First-principles data

Within r2SCAN + spin-orbit coupling, Sr6P2NBr3 in C2/m is found to have a spin-orbit-induced spin splitting in the valence band of 0.00 meV, a k-linear spin-splitting coefficient of the valence band of 0.00 eV Å, a conduction-band spin splitting of 0.00 meV and a coefficient α of the linear-in-k spin splitting in the conduction band of 0.00 eV Å. F3OV in Pca2_1 was studied in r2SCAN + spin-orbit coupling, where its spin-orbit-induced spin splitting in the valence band equals 0.00 meV and its conduction-band spin splitting equals 0.00 meV. Within r2SCAN + spin-orbit coupling, CuPdGaO4 in Imma is found to have a spin-orbit-induced spin splitting in the valence band of 0.00 meV, a k-linear spin-splitting coefficient of the valence band of 0.00 eV Å, a conduction-band spin splitting of 0.00 meV and a coefficient α of the linear-in-k spin splitting in the conduction band of 0.00 eV Å. Within r2SCAN + spin-orbit coupling, C10H14Cl2N2O2Pd in P-1 is found to have a spin-orbit-induced spin splitting in the valence band of 0.00 meV, a k-linear spin-splitting coefficient of the valence band of 0.00 eV Å, a conduction-band spin splitting of 0.00 meV and a coefficient α of the linear-in-k spin splitting in the conduction band of 0.00 eV Å. C18F10S2 in P-1 was studied in r2SCAN + spin-orbit coupling, where its spin-orbit-induced spin splitting in the valence band equals 0.00 meV, its k-linear spin-splitting coefficient of the valence band equals 0.00 eV Å, its conduction-band spin splitting equals 0.00 meV and its coefficient α of the linear-in-k spin splitting in the conduction band equals 0.00 eV Å. O8S2ScTl in C2/m was studied in r2SCAN + spin-orbit coupling, where its spin-orbit-induced spin splitting in the valence band equals 0.00 meV, its k-linear spin-splitting coefficient of the valence band equals 0.00 eV Å, its conduction-band spin splitting equals 0.00 meV and its coefficient α of the linear-in-k spin splitting in the conduction band equals 0.00 eV Å. francium zinc phosphide (Fr4ZnP2) in R-3m was studied in r2SCAN + spin-orbit coupling, where its spin-orbit-induced spin splitting in the valence band equals 0.00 meV, its k-linear spin-splitting coefficient of the valence band equals 0.00 eV Å, its conduction-band spin splitting equals 0.00 meV and its coefficient α of the linear-in-k spin splitting in the conduction band equals 0.00 eV Å. Within r2SCAN + spin-orbit coupling, AgGaSe4Si in I-4 is found to have a spin-orbit-induced spin splitting in the valence band of 29 meV and a conduction-band spin splitting of 0.00 meV. FPbSbSe2 in P4/nmm was studied in r2SCAN + spin-orbit coupling, where its spin-orbit-induced spin splitting in the valence band equals 0.00 meV, its k-linear spin-splitting coefficient of the valence band equals 0.00 eV Å, its conduction-band spin splitting equals 0.00 meV and its coefficient α of the linear-in-k spin splitting in the conduction band equals 0.00 eV Å. Within r2SCAN + spin-orbit coupling, lead cadmium tin chloride (Pb2CdSnCl8) in P2/m is found to have a spin-orbit-induced spin splitting in the valence band of 0.00 meV, a k-linear spin-splitting coefficient of the valence band of 0.00 eV Å, a conduction-band spin splitting of 0.00 meV and a coefficient α of the linear-in-k spin splitting in the conduction band of 0.00 eV Å. potassium yttrium gallium bromide (K2YGaBr6) in R3 was studied in r2SCAN + spin-orbit coupling, where its spin-orbit-induced spin splitting in the valence band equals 0.00 meV, its k-linear spin-splitting coefficient of the valence band equals 0.07 eV Å, its conduction-band spin splitting equals 5 meV and its coefficient α of the linear-in-k spin splitting in the conduction band equals 0.10 eV Å. Within r2SCAN + spin-orbit coupling, BaO9Si3Ti in P-6c2 is found to have a spin-orbit-induced spin splitting in the valence band of 6 meV and a conduction-band spin splitting of 0.00 meV.